LDA gives HfGeO4 [I-4m2] a conventional cell volume (12 atoms) of 143.7 Å³.
PET-OMAD-S (machine-learned potential) predicts that LaIr [P63/mmc] has a unit-cell volume (4 atoms) of 99.88 Å³ and a volume per atom of 24.97 Å³.
SevenNet-0 (machine-learned potential) predicts that V₆ZnHgN [I4/mmm] has a unit cell volume of 481.9 Å³ and a number of formula units Z of 4.
HSE06+D3 predicts that Nb₂TeSe₂O₁₃ [C2] has a conventional cell volume of 2032 Å³ and a number of atoms in the cell of 144.
PBE predicts that ordered Ta₀.₅Nb₀.₅W [Pmmm] has a conventional cell volume (4 atoms) of 67.82 Å³.
PBE0 gives Mg₈MnSc₁₅O₃₂ [C2/m] a unit cell volume (Z = 2) of 1326 Å³.
PBEsol predicts that Co₄NiAl₅ [P4/mmm] has a unit cell volume of 113.5 Å³, a number of atoms in the cell of 10 and a volume per atom of 11.35 Å³.
PET-OMAD-S (machine-learned potential) predicts that Sc₂CuAl₃ [P3m1] has a volume of the unit cell of 104.5 Å³, a number of formula units Z of 1 and a volume per atom of 17.42 Å³.
LDA gives InZr₃ [I4/mmm] a volume of the unit cell (8 atoms) of 168.9 Å³.
r2SCAN predicts that Mn₄SnSe₈ [F-43m] has a volume of the unit cell (Z = 4) of 1227 Å³.
r2SCAN predicts that Gd16Bi2O27 [C2/m] has a cell volume (Z = 2) of 1311 Å³.
SCAN predicts that TiWIr₂ [P4/mmm] has a conventional cell volume (4 atoms) of 58.01 Å³.
PBEsol predicts that Cu3S4 [Fd-3m] has a unit cell volume of 893.7 Å³ and a number of formula units Z of 8.
PBEsol predicts that TlPS₃ [Immm] has a volume of the conventional unit cell of 472.7 Å³ and a number of atoms in the cell of 20.
HSE06 gives SrZn2O3 [Pmn21] a unit-cell volume of 166.7 Å³ and a number of atoms in the cell of 12.
PBEsol predicts that ZnSc₂Ni [P4/mmm] has a unit-cell volume (4 atoms) of 66.52 Å³.
HSEsol+SOC predicts that TaVPd₂Al₂ [P-4m2] has a cell volume V (6 atoms) of 101.2 Å³ and a volume per atom of 16.86 Å³.
MACE-MPA-0 (machine-learned potential) gives monoclinic sodium nickel dioxide (remark: not the ground state) a unit-cell volume (Z = 2) of 82.23 Å³.
PBEsol gives SnHg₄Se₂Te₃ [R3m] a unit cell volume (hexagonal axes) of 781.0 Å³ and a number of formula units Z of 3.
BLYP gives ZrTaNbSi₆ [P2] a cell volume (9 atoms) of 145.5 Å³.
SevenNet-0 (machine-learned potential) gives SnSi₂O₆ [C2] a unit cell volume of 270.0 Å³, a number of formula units Z of 2 and a volume per atom of 15.00 Å³.
r2SCAN predicts that L12 yttrium trialuminide has a volume of the unit cell (Z = 1) of 76.44 Å³.
vdW-DF-cx gives Rb₂CaCl₄ [I4/mmm] a volume of the conventional unit cell of 451.2 Å³ and a number of atoms in the cell of 14.
LDA gives In₂PAs [P3m1] a volume of the conventional unit cell of 312.3 Å³, a number of formula units Z of 3 and a volume per atom of 26.03 Å³.